DFT results

When Ru3Co4Ga in P4/mmm (on the lattice of Fe3Co4Ga) is calculated with WC, the electronic DOS in a window of about ±0.2 eV centered on the Fermi energy is 1.360 states/eV per atom, the spin polarization near EF is -26.88 % and the highest spin magnetic moment among all atomic sites is 1.267 μ_B. When Cr3N2 in R-3m is calculated with LDA (VWN), the electronic DOS in a window of about ±0.2 eV centered on the Fermi energy is 0.768 states/eV per atom. We ran SG4 on AuGe4P2 in C2/m and found that its electronic DOS in a window of about ±0.2 eV centered on the Fermi energy is 0.292 states/eV per atom. When the (11-20) surface of Mn4AuC2As in P-6m2 (4.4 Å film) is calculated with HSE06, the electronic DOS in a window of about ±0.2 eV centered on the Fermi energy is 0.290 states/eV per atom, the spin polarization near EF is 28.61 % and the highest spin magnetic moment among all atomic sites is 3.662 μ_B. When AuAg4CuSn4 in Pm (at 1 GPa) is calculated with PBEsol, the electronic DOS in a window of about ±0.2 eV centered on the Fermi energy is 0.318 states/eV per atom. When KLu2FeS6 in R-3 is calculated with HSE06, the electronic DOS in a window of about ±0.2 eV centered on the Fermi energy is 0.183 states/eV per atom, the spin polarization near EF is 95.29 % and the highest spin magnetic moment among all atomic sites is 3.871 μ_B. We ran r2SCAN on the (110) surface of Fe2PtPdNi2 in P4/mmm (11.1 Å film) and found that its electronic DOS in a window of about ±0.2 eV centered on the Fermi energy is 0.826 states/eV per atom and its highest spin magnetic moment among all atomic sites is 3.343 μ_B. We ran HSE06 on a sheet of TaMoS2Se2 and found that its electronic DOS in a window of about ±0.2 eV centered on the Fermi energy is 0.255 states/eV per atom. When SrGe3Si in I4mm is calculated with HSE06, the electronic DOS in a window of about ±0.2 eV centered on the Fermi energy is 0.304 states/eV per atom. When Zr3PtAl3Ge2 in P-62m is calculated with AM05, the electronic DOS in a window of about ±0.2 eV centered on the Fermi energy is 0.816 states/eV per atom. When Ti5Ta in P-62m (+1.2% uniaxial strain along [0001]) is calculated with HSE06, the electronic DOS in a window of about ±0.2 eV centered on the Fermi energy is 0.979 states/eV per atom, the ΔE vs. the undeformed cell is 1.742 meV atom⁻¹ and the axial stress under uniaxial loading (tensile positive) is 2.660 GPa. We ran MS0 on YNi2Zn4(101) surface in I4/mmm (film 11.7 angstroms in thickness) and found that its electronic DOS in a window of about ±0.2 eV centered on the Fermi energy is 0.580 states/eV per atom. We ran HSE06 on MgZrAl in P-62m and found that its electronic DOS in a window of about ±0.2 eV centered on the Fermi energy is 0.415 states/eV per atom. When L11 PtCu in R-3m (-1% uniaxial strain parallel to [11-20]) is calculated with LDA, the electronic DOS in a window of about ±0.2 eV centered on the Fermi energy is 0.405 states/eV per atom, the ⟨vF⟩ is 7.699 10⁵ m/s, the ΔE vs. the undeformed cell is 1.319 meV atom⁻¹ and the axial stress under uniaxial loading (tensile positive) is -3.127 GPa. We ran PBEsol+SOC on Sr2Pd2Ag in C2/c and found that its electronic DOS in a window of about ±0.2 eV centered on the Fermi energy is 0.329 states/eV per atom. We ran HSE06+D3(BJ) on HfTiSe2Te2 in P-3m1 (+0.5% uniaxial strain parallel to [11-20]) and found that its electronic DOS in a window of about ±0.2 eV centered on the Fermi energy is 0.287 states/eV per atom, its ΔE vs. the undeformed cell is 0.204 meV atom⁻¹ and its axial stress under uniaxial loading (tensile positive) is 0.551 GPa. We ran PBEsol on B2 PtAl in Pm-3m (remark: doubtful: the average over energy may be far from the value at the Fermi level itself, and can even change the other way) and found that its electronic DOS in a window of about ±0.2 eV centered on the Fermi energy is 0.334 states/eV per atom. When BaPbSnBiO6 in F-43m is calculated with r2SCAN, the electronic DOS in a window of about ±0.2 eV centered on the Fermi energy is 0.110 states/eV per atom. When MnNi3Co2 in Amm2 is calculated with v2-sregTM, the electronic DOS in a window of about ±0.2 eV centered on the Fermi energy is 0.974 states/eV per atom, the spin polarization near EF is -29.27 % and the highest spin magnetic moment among all atomic sites is 2.659 μ_B. When ScNi2Pb in Fm-3m is calculated with HSE06, the electronic DOS in a window of about ±0.2 eV centered on the Fermi energy is 0.413 states/eV per atom, the ⟨vF⟩ is 5.744 10⁵ m/s, the G_Hill is 49.20 GPa, the Hill-averaged Young's modulus is 130.7 GPa, the C11 is 167.4 GPa and the C12 is 106.1 GPa. When Ti2MoRu in P4/mmm is calculated with TM, the electronic DOS in a window of about ±0.2 eV centered on the Fermi energy is 0.810 states/eV per atom and the ⟨vF⟩ is 4.779 10⁵ m/s. When BaPdBiO6 in P312 is calculated with TM, the electronic DOS in a window of about ±0.2 eV centered on the Fermi energy is 0.979 states/eV per atom. When MnP-type PtGe in Pnma (+1.5% biaxial strain in the (100) plane) is calculated with r2SCAN, the electronic DOS in a window of about ±0.2 eV centered on the Fermi energy is 0.268 states/eV per atom, the ΔE vs. the undeformed cell is 4.802 meV atom⁻¹ and the average in-plane stress (σxx + σyy)/2 (tensile > 0) is 3.058 GPa. When LaAuGa6 in P4/mmm (ε_biax = +3% in the (001) plane, all other strains zero) is calculated with PBEsol, the electronic DOS in a window of about ±0.2 eV centered on the Fermi energy is 0.291 states/eV per atom, the ΔE vs. the undeformed cell is 18.67 meV atom⁻¹ and the average in-plane stress (σxx + σyy)/2 (tensile > 0) is 4.773 GPa.